Calculations on a (100) slab of Cu2NiRh (I-4m2) (3.6 Å slab) with PBEsol+DMFT yield an electronic heat capacity coefficient γ of 42.96 mJ/(mol K²).
With r²SCAN, we obtain for MnAl12 (Im-3) an energy above hull of 3 meV/atom, a cohesive energy of 3.63 eV/atom, a states at Fermi level of 0.29 per eV per atom, an unenhanced Sommerfeld coefficient of 8.7 mJ/(mol K²) and a density of 3.03 g/cm³.
With r²SCAN, we obtain for Ga4Ni4Sr3 (I-43m) an energy above hull of 13 meV/atom, a cohesive energy of 3.63 eV/atom, a states at Fermi level of 0.48 per eV per atom, an unenhanced Sommerfeld coefficient of 12.5 mJ/(mol K²) and a density of 6.05 g/cm³.
With r²SCAN, we obtain for BaCu3Ge2 (C2/m) an energy above hull of 54 meV/atom, a cohesive energy of 3.84 eV/atom, a states at Fermi level of 0.38 per eV per atom, an unenhanced Sommerfeld coefficient of 5.40 mJ/(mol K²) and a density of 6.88 g/cm³.